First-principles data

Calculations on tetragonal Rh2CoIn [I4/mmm] with DFT (PBEsol) yield a density of 11.02 g/cm^3, an average distance from each atom to its closest neighbor of 2.681 Å, an a-axis lattice constant of 4.011 Å, a cell length c of 7.115 Å and a mean distance between the indium site and the 12 closest atoms of 2.732 Å.
With r2SCAN meta-GGA, we obtain for orthorhombic LaCoSn2 [Cmcm] (non-spin-polarized) a density of 7.71 g/cm^3, a cohesive energy (E_coh) of 4.29 eV atom⁻¹ and a total density of states (TDOS) at EF of 0.561 per eV per atom.
With optB86b-vdW, we obtain for CoHf2Se6 [P-3m1] a density of 7.28 g/cm^3 and a total density of states (TDOS) at EF of 0.39 per eV per atom.
With r2SCAN+U, we obtain for monoclinic Cr2NbO6 [P21/c] a density of 5.20 g/cm^3, a formation energy with respect to competing phases of 12 meV atom⁻¹ and a total density of states (TDOS) at EF of 0.10 per eV per atom.
With r2SCAN+rVV10, we obtain for tetragonal NaIrSi [P4/nmm] a density of 7.19 g/cm^3, a formation energy with respect to competing phases of 12 meV atom⁻¹, a cohesive energy (E_coh) of 5.03 eV atom⁻¹ and a total density of states (TDOS) at EF of 0.18 per eV per atom.
With r2SCAN meta-GGA, we obtain for cubic NaAuSn2Cl6 [Pa-3] a density of 3.73 g/cm^3, a formation energy with respect to competing phases of 55 meV atom⁻¹ and a cohesive energy (E_coh) of 3.06 eV atom⁻¹.
With r2SCAN+rVV10, we obtain for tetragonal Mg2(SO4)S [I41/amd] a density of 2.28 g/cm^3, a formation energy with respect to competing phases of 311 meV atom⁻¹ and a cohesive energy (E_coh) of 4.43 eV atom⁻¹.
With r2SCAN meta-GGA, we obtain for orthorhombic Y3Cu2Ga9 [Immm] a density of 6.81 g/cm^3, a formation energy with respect to competing phases of 18 meV atom⁻¹, a cohesive energy (E_coh) of 3.80 eV atom⁻¹ and a total density of states (TDOS) at EF of 0.37 per eV per atom.
Calculations on orthorhombic Sc6NiPd2Zn3 [Cmmm] with r2SCAN meta-GGA yield a density of 5.735 g/cm^3, an average distance from each atom to its closest neighbor of 2.814 Å, an a-axis lattice constant of 4.656 Å, a b of 13.97 Å, a cell length c of 6.567 Å and a mean interatomic distance between nickel and its 8 nearest neighbouring atoms of 2.798 Å.
With r2SCAN meta-GGA, we obtain for tetragonal VRh4CuGa2 [P4/mmm] a density of 10.4 g/cm^3.
Calculations on NiFe2F8 [C2] with r2SCAN+U yield a density of 3.52 g/cm^3 and a formation energy with respect to competing phases of 47 meV atom⁻¹.
With r2SCAN meta-GGA, we obtain for orthorhombic ReOs6Ir [Pmm2] a density of 22.39 g/cm^3, a formation energy with respect to competing phases of 19 meV atom⁻¹, a cohesive energy (E_coh) of 7.98 eV atom⁻¹ and a total density of states (TDOS) at EF of 0.52 per eV per atom.
Calculations on B-tantalum pentoxide with r2SCAN meta-GGA yield a density of 8.75 g/cm^3 and a cohesive energy (E_coh) of 7.39 eV atom⁻¹. In experiments on Ta2O5 (rhombic), the cohesive energy is 7.1745 eV per atom (0 K). In experiments on Ta2O5 (α (tetragonal)), the density is 8.37 g/cm³ (296 K).
With r2SCAN+rVV10, we obtain for BaIn2Sb4 [Pnma] a density of 6.22 g/cm^3, a formation energy with respect to competing phases of 1 meV atom⁻¹ and a cohesive energy (E_coh) of 3.17 eV atom⁻¹. Experiment gives it a density of 6.327 g/cm³ (orthorhombic, calculated from lattice parameters).
With r2SCAN+rVV10, we obtain for rhombohedral ZnHfF6 [R-3] a density of 5.60 g/cm^3, a formation energy with respect to competing phases of 31 meV atom⁻¹ and a cohesive energy (E_coh) of 5.23 eV atom⁻¹.
Calculations on trigonal PbZn5S4Se2 [P3m1] with r2SCAN meta-GGA yield a density of 5.046 g/cm^3, an average distance from each atom to its closest neighbor of 2.408 Å, an a-axis lattice constant of 3.895 Å, a cell length c of 20.54 Å and a mean distance between the zinc site and the 4 closest atoms of 2.375 Å.
With revTPSS, we obtain for cubic NiCd4 [Im-3m] a density of 7.93 g/cm^3 and a total density of states (TDOS) at EF of 0.36 per eV per atom.
Calculations on B2 ScAl with r2SCAN meta-GGA yield a density of 3.12 g/cm^3, a formation energy with respect to competing phases of 6 meV atom⁻¹, a cohesive energy (E_coh) of 4.28 eV atom⁻¹ and a total density of states (TDOS) at EF of 0.36 per eV per atom.
Calculations on orthorhombic W2Mo [Cmcm] with r2SCAN meta-GGA yield a density of 16.21 g/cm^3, a formation energy with respect to competing phases of 8 meV atom⁻¹, a cohesive energy (E_coh) of 7.19 eV atom⁻¹ and a total density of states (TDOS) at EF of 0.41 per eV per atom.
Calculations on monoclinic BaNb2Co2As4 [P21/m] with r2SCAN meta-GGA yield a density of 6.84 g/cm^3, a formation energy with respect to competing phases of 33 meV atom⁻¹, a cohesive energy (E_coh) of 4.65 eV atom⁻¹ and a total density of states (TDOS) at EF of 0.48 per eV per atom.
Calculations on triclinic Nb9S8 [P1] with r2SCAN meta-GGA yield a density of 5.861 g/cm^3, an average distance from each atom to its closest neighbor of 2.517 Å, an a-axis lattice constant of 6.780 Å, a b of 6.946 Å, a cell length c of 6.992 Å and a mean radius of the first coordination shell around the niobium site of 2.696 Å.
Calculations on orthorhombic cesium tetrachloromercurate (Cs2HgCl4) [Pnma] with r2SCAN+rVV10 yield a density of 4.19 g/cm^3.
Calculations on rhombohedral CoPt2 [R-3m] with r2SCAN meta-GGA yield a density of 17.50 g/cm^3, a formation energy with respect to competing phases of 55 meV atom⁻¹, a cohesive energy (E_coh) of 5.46 eV atom⁻¹ and a total density of states (TDOS) at EF of 0.81 per eV per atom.
With r2SCAN+rVV10, we obtain for amorphous Al70Hf18Si12 oxynitride with 50% N (remark: a learned potential made the glass) a density of 4.74 g/cm^3.
Calculations on rhombohedral ordered K0.8Na0.2Cl [R-3m] with r2SCAN+rVV10 yield a density of 2.09 g/cm^3, a formation energy with respect to competing phases of 13 meV atom⁻¹ and a cohesive energy (E_coh) of 3.38 eV atom⁻¹.
With a learned potential, we obtain for a-Si20.6Sc6.7Y6Ti2.1O64.5 a density of 3.067 g/cm^3, a number density n of 72.403 atoms/nm³ and a ⟨CN_cation⟩ of 4.787.
Calculations on orthorhombic La2C [Cmce] with r2SCAN+rVV10 (remark: elastically unstable) yield a density of 5.83 g/cm^3.
With r2SCAN+rVV10, we obtain for tetragonal Hg2AuAlTe4 [I-42m] a density of 7.35 g/cm^3 and a cohesive energy (E_coh) of 2.61 eV atom⁻¹.
Calculations on amorphous Ti51Hf26Nb18Al5 with r2SCAN meta-GGA (remark: a learned potential made the glass; some cells are partly ordered) yield a density of 7.87 g/cm^3.
Calculations on Cu2BeO4 [Fd-3m] with r2SCAN meta-GGA yield a density of 5.47 g/cm^3, a formation energy with respect to competing phases of 108 meV atom⁻¹ and a cohesive energy (E_coh) of 4.47 eV atom⁻¹.
Calculations on trigonal RuCo3Ni4Ge4 [P3m1] with r2SCAN meta-GGA yield a density of 9.355 g/cm^3, an average distance from each atom to its closest neighbor of 2.406 Å, an a-axis lattice constant of 4.037 Å, a cell length c of 10.10 Å and a mean distance between the ruthenium site and the 11 closest atoms of 2.581 Å.
With r2SCAN+rVV10, we obtain for cubic Na3SbSe3 [P213] a density of 4.00 g/cm^3, a formation energy with respect to competing phases of -21 meV atom⁻¹ and a cohesive energy (E_coh) of 3.03 eV atom⁻¹.